Within r2SCAN, VFe6Al5 (space group C2/m) is found to have an elastic constant C46 of 9.5 GPa.
Ba1 Cd1 F1 Sb1 (space group No. 129) was studied in r²SCAN+rVV10, where its elastic constant C11 equals 98.9 GPa, its elastic constant C12 equals 21.0 GPa, its elastic constant C13 equals 33.7 GPa, its elastic constant C33 equals 50.5 GPa, its elastic constant C44 equals 26.2 GPa and its elastic constant C66 equals 20.1 GPa.
CrB-type HfAl was studied in r2SCAN, where its elastic constant C11 equals 190 GPa, its elastic constant C12 equals 69.5 GPa, its elastic constant C13 equals 103 GPa, its elastic constant C22 equals 252 GPa, its elastic constant C23 equals 56.5 GPa and its elastic constant C33 equals 221 GPa.
Sc3Ge2 (space group P4/mbm) was studied in r2SCAN, where its elastic constant C11 equals 193 GPa, its elastic constant C12 equals 45.0 GPa, its elastic constant C13 equals 50.3 GPa, its elastic constant C33 equals 153 GPa, its elastic constant C44 equals 72.5 GPa and its elastic constant C66 equals 29.4 GPa.